HoPr3FeAl in F-43m, cubic was studied in DFT-PBE, where its unit cell volume equals 2537 Å³ and its number of formula units Z equals 16.

Within DFT-HSE06, Mn2Sn in P4/nmm, tetragonal (remark: doubtful) is found to have a unit cell volume of 120.0 Å³ and a number of formula units Z of 2.

Ca2MgSi3 in R-3m, rhombohedral was studied in DFT-PBEsol, where its unit cell volume (hexagonal axes, Z = 3) equals 348.4 Å³.

Bi2CuSe3Cl in P21/m, monoclinic was studied in r2SCAN+rVV10, where its unit cell volume equals 352.2 Å³, its number of formula units Z equals 2 and its volume per atom equals 25.16 Å³.

Within DFT-r2SCAN, LiLaBi2 in P4/nmm, tetragonal is found to have a unit cell volume (8 atoms) of 228.8 Å³ and a volume per atom of 28.60 Å³.

Within MS1, In6P2As3Sb in P3m1, trigonal is found to have a unit cell volume (12 atoms) of 346.5 Å³ and a volume per atom of 28.87 Å³.

Within DFT-PBEsol, BiAs in P63mc is found to have a unit cell volume (4 atoms) of 134.2 Å³.

Within DFT-r2SCAN, Ba2LaNbO6 in C2/m, monoclinic is found to have a unit cell volume (Z = 2) of 323.8 Å³.

Within r2SCAN+rVV10, Tl5In3Se8 in P-42m, tetragonal is found to have a unit cell volume of 447.5 Å³, a number of formula units Z of 1 and a volume per atom of 27.97 Å³.

Within DFT-r2SCAN, LaPdCuIn in R3m, rhombohedral is found to have a unit cell volume (hexagonal axes, Z = 3) of 262.6 Å³.

Within DFT-r2SCAN, A15 Nb3Pt in Pm-3n is found to have a unit cell volume (Z = 2) of 138.0 Å³.

ZrSi2CGe2 in Imm2, orthorhombic was studied in DFT-PBEsol, where its unit cell volume (Z = 2) equals 221.5 Å³.

hcp Pt in P63/mmc was studied in CHGNet 0.3.0 (machine-learned potential), where its unit cell volume equals 31.44 Å³ and its number of atoms in the cell equals 2.

Within DFT-PBEsol, RhNi3Cu3Al in R3m, rhombohedral is found to have a unit cell volume (hexagonal axes) of 276.8 Å³ and a number of formula units Z of 3.

LiCd2GaSe4 in I-42m, tetragonal was studied in DFT-HSE06, where its unit cell volume (16 atoms) equals 420.2 Å³ and its volume per atom equals 26.26 Å³.

YAlO3 in Pnma was studied in SevenNet-0 (machine-learned potential), where its unit cell volume equals 209.7 Å³ and its number of formula units Z equals 4.

W3NbS6Te2 in Imm2, orthorhombic was studied in HSE06+D3(BJ), where its unit cell volume equals 447.4 Å³ and its number of atoms in the cell equals 24.

Within r2SCAN+rVV10, RbLiCu2Cl4 in I222 is found to have a unit cell volume of 386.7 Å³, a number of formula units Z of 2 and a volume per atom of 24.17 Å³.

SrGeBr in R-3m, rhombohedral was studied in DFT-r2SCAN, where its unit cell volume (hexagonal axes) equals 561.7 Å³ and its number of atoms in the cell equals 18.

CoRhIr2 in I4/mmm, tetragonal was studied in DFT-r2SCAN, where its unit cell volume equals 107.5 Å³ and its number of formula units Z equals 2.

Mg2IrRhZn4 in Amm2 was studied in PET-OMAD-S (machine-learned potential), where its unit cell volume (16 atoms) equals 257.1 Å³ and its volume per atom equals 16.07 Å³.

AcAl3 in P63/mmc, hexagonal was studied in DFT-r2SCAN, where its unit cell volume equals 195.6 Å³, its number of formula units Z equals 2 and its volume per atom equals 24.45 Å³.

MoAu5 in P2/m, monoclinic was studied in SevenNet-l3i5 (machine-learned potential), where its unit cell volume equals 107.9 Å³ and its number of atoms in the cell equals 6.

RbZnP3O9 in R32, rhombohedral was studied in DFT-r2SCAN, where its unit cell volume (hexagonal axes, Z = 3) equals 672.0 Å³.

Within r2SCAN+U, BaFeO4 in Pnma, orthorhombic is found to have a unit cell volume (Z = 4) of 364.3 Å³ and a volume per atom of 15.18 Å³.

CoW in Pmma, orthorhombic was studied in RPBE, where its unit cell volume equals 53.38 Å³ and its number of atoms in the cell equals 4.

Ti2VC3 in P63/mmc, hexagonal was studied in DFT-PBEsol, where its unit cell volume equals 113.6 Å³ and its number of formula units Z equals 2.

GaPSeS3 in P1 was studied in r2SCAN+rVV10, where its unit cell volume (6 atoms) equals 138.1 Å³ and its volume per atom equals 23.02 Å³.

K2SiH6 in Fm-3m was studied in PET-MAD-S 1.6 (machine-learned potential), where its unit cell volume equals 464.1 Å³ and its number of formula units Z equals 4.

Within r2SCAN+rVV10, Rb3Nd2AcSe6 in C2/m, monoclinic is found to have a unit cell volume of 802.6 Å³ and a number of formula units Z of 2.

Within DFT-r2SCAN, 75R-SiC is found to have a unit cell volume (hexagonal axes, Z = 75) of 1550 Å³ and a volume per atom of 10.33 Å³.

Within DFT-r2SCAN, Y3InS6 in Cmc21, orthorhombic is found to have a unit cell volume (Z = 4) of 945.3 Å³ and a volume per atom of 23.63 Å³.